DFT results

At the r2SCAN meta-GGA level, LaIr12B6 (space group R-3m) shows a 5d-projected local density of states at the Fermi level per eV per lanthanum atom of 0.36, a 4f-projected local density of states at the Fermi level per eV per lanthanum atom of 0.091, a 5d-projected local density of states at the Fermi level per eV per iridium atom of 0.95 and a 2p-projected local density of states at the Fermi level per eV per boron atom of 0.12.
At the r2SCAN+U+rVV10 level, Co5NiMgO12 (space group P1) shows a bulk modulus divided by modulus of rigidity of 1.74, a longitudinal speed of sound of 5.86 km s⁻¹, a shear sound velocity of 3.34 km s⁻¹, an average sound velocity of 3.71 km s⁻¹, a θ_Debye of 518 K and a κL,min of 1.5 W/(m K).
At the HSE06 with spin–orbit coupling level, electron transport in Hg2Ge2As3P (space group C2) shows a maximum power factor divided by relaxation time at 300 K of 0.71 ×10¹⁰ W/(m K² s), a maximum power factor divided by relaxation time at 600 K of 1.5 ×10¹⁰ W/(m K² s) and a maximum power factor divided by relaxation time at 900 K of 3.5 ×10¹⁰ W/(m K² s).
According to DFT (PBEsol), magnesium hexafluorotitanate (space group Fm-3m) has a lowest ω_opt(Γ) (< 0 if imaginary) of 11.10 cm^-1, a mean high-frequency relative permittivity of 2.235, a zero-frequency electronic refractive index (directional average) of 1.495 and an extraordinary minus ordinary refractive index of 0.000.
At the r2SCAN meta-GGA level, Ru3Ta (space group R-3m) shows an Im ε_inter at ħω = 0.5 eV of 139, an Im ε_inter at ħω = 0.75 eV of 98, an Im ε_inter at ħω = 1 eV of 74, an Im ε_inter at ħω = 1.25 eV of 54, an Im ε_inter at ħω = 1.5 eV of 41 and an Im ε_inter at ħω = 2 eV of 31.
At the r2SCAN+U level, CoMgP4O12 (space group C2/c) shows a hole eff. mass (4° from c) of 50 mₑ.
At the r2SCAN shifted to the HSE06 gap level, ErTmF6 (space group Fm-3m) (remark: 4f levels left out) shows a refractive index extrapolated to infinite wavelength of 1.36, an electronic dielectric constant of 1.86, a refractive index n (λ = 589 nm) of 1.37, an Abbe number Vd of 98, an absorption threshold for vertical transitions at α = 1 μm⁻¹ of 9.66 eV and a calculated absorption onset energy minus bandgap of 0.38 eV.
At the r2SCAN meta-GGA level, LiAm2O3 (space group Immm) shows a worst-axis ρ0λ of 70.4 ×10⁻¹⁶ Ω m² and a degree of spin polarization of the current of 100 %.